[r2SCAN+rVV10] ReNCl4 (I4): second-order elastic constant C16 = 1.9 GPa